Compound & Space group & Functional & Remark & Result \\
\hline
Cr1 F5 In1 & C2/c, No. 15 & r²SCAN+U+rVV10 & - & cell volume V (Z = 4) 401.5 Å³ \\
Pb3CGe2 & P-4m2 & r²SCAN & - & cell volume 326.6 Å³; number of formula units Z 2; volume per atom 27.22 Å³ \\
AlNb4VN6 & P3m1 & GGA-PBEsol & - & cell volume 118.0 Å³; number of formula units Z 1 \\
FeSi2 & P4/mmm & rVV10 & - & unit cell volume 38.05 Å³; number of formula units Z 1 \\
Cd4 Pb1 S3 Te2 & R3m, No. 160 & GGA-PBEsol & - & cell volume (hexagonal axes, Z = 3) 907.5 Å³; volume per atom 30.25 Å³ \\
Cs2 Mg1 O4 Sn1 & I4̄, No. 82 & r²SCAN & - & volume of the conventional unit cell (Z = 2) 320.2 Å³; volume per atom 20.01 Å³ \\
Pd4 S5 Se3 & P3m1, No. 156 & r²SCAN+D3(BJ) & - & unit-cell volume 218.4 Å³; number of formula units Z 1 \\
α-Bi2O3 & P21/c & SevenNet-l3i5 (machine-learned potential) & - & conventional cell volume 342.5 Å³; number of atoms in the cell 20; volume per atom 17.13 Å³ \\
ordered Hf₀.₅Zr₀.₅SeTe & P3̄m1, No. 164 & SCAN+rVV10 & - & unit cell volume 167.4 Å³; number of atoms in the cell 6; volume per atom 27.90 Å³ \\
Mg1 Pb1 Te6 Zn4 & P3m1, No. 156 & r²SCAN & - & conventional cell volume 383.3 Å³; number of formula units Z 1 \\
Cu6 Mg1 Zn5 & Cmmm, No. 65 & r²SCAN & - & unit-cell volume 307.2 Å³; number of atoms in the cell 24 \\
ordered ZnGe₀.₅Sn₀.₂₅Si₀.₂₅N₂ & P1, No. 1 & GGA-PBE & - & volume of the unit cell 190.9 Å³; number of atoms in the cell 16; volume per atom 11.93 Å³ \\
rutile niobium dioxide & - & revPBE & - & volume of the unit cell 72.83 Å³; number of atoms in the cell 6 \\
Mo1 Nb1 S6 W1 & Cm, No. 8 & GFN1-xTB (tight binding) & doubtful: it relaxed to a cell whose proportions differ from the given one's by over 8% & unit cell volume (18 atoms) 300.2 Å³ \\
Al1 Pt2 Sc3 & Immm, No. 71 & r²SCAN & - & cell volume (Z = 2) 227.0 Å³; volume per atom 18.92 Å³ \\
Ag1 Au1 O4 Y2 & P6̄m2, No. 187 & r²SCAN & - & cell volume 131.9 Å³; number of atoms in the cell 8 \\
C1 Ge1 Si2 & P3m1, No. 156 & PET-OMat-S (machine-learned potential) & - & unit-cell volume (8 atoms) 126.3 Å³ \\
Ag1 Bi1 Ge1 & P3m1, No. 156 & HSE & doubtful: the cell's symmetry or starting geometry may have kept it from a lower structure & unit cell volume 70.48 Å³; number of formula units Z 1 \\
As1 Cd1 Sb1 Sn1 & Cc, No. 9 & r²SCAN & - & volume of the conventional unit cell (Z = 4) 504.8 Å³ \\
B2 FeRh & Pm-3m & WC & - & unit cell volume 26.44 Å³; number of atoms in the cell 2; volume per atom 13.22 Å³ \\
Cr1 Ru4 V5 & P4/mmm, No. 123 & r²SCAN & - & cell volume (Z = 1) 132.3 Å³ \\
Co1 Ni2 Ru1 Si8 & P4mm, No. 99 & GGA-PBEsol & - & unit cell volume (Z = 1) 159.1 Å³ \\
Br2 Ge1 Lu2 & R3̄m, No. 166 & r²SCAN+rVV10 & - & volume of the conventional unit cell (hexagonal axes, 15 atoms) 404.2 Å³ \\
Li2 Mg1 Sn1 Te4 & I4̄2m, No. 121 & r²SCAN+rVV10 & - & unit cell volume 513.8 Å³; number of formula units Z 2; volume per atom 32.11 Å³ \\
Ni1 Zr3 & Cmcm, No. 63 & r²SCAN & - & unit cell volume 318.6 Å³; number of atoms in the cell 16 \\
Cu1 Ni4 & I4/mmm, No. 139 & r²SCAN & - & cell volume V (10 atoms) 106.8 Å³; volume per atom 10.68 Å³ \\
Ti2WC2Si & P3m1 & HSE03 & - & volume of the conventional unit cell 141.6 Å³; number of atoms in the cell 12 \\
Ga4As3F3 & C2 & GGA-PBE & - & volume of the conventional unit cell 394.9 Å³; number of formula units Z 2; volume per atom 19.75 Å³ \\
HfZr3O8 & I-42m & PET-OMat-S (machine-learned potential) & - & conventional cell volume 275.4 Å³; number of atoms in the cell 24; volume per atom 11.48 Å³ \\
Ag6 Co3 Cu6 Ru1 & Pm, No. 6 & r²SCAN & doubtful & cell volume 221.9 Å³; number of formula units Z 1; volume per atom 13.87 Å³ \\
Ge1 Nb1 Ni1 & I4/mmm, No. 139 & SOGGA11 & - & volume of the conventional unit cell 180.5 Å³; number of atoms in the cell 12 \\
Cu1 Nb2 Si2 & Immm, No. 71 & MACE-MPA-0 (machine-learned potential) & - & conventional cell volume 143.2 Å³; number of atoms in the cell 10 \\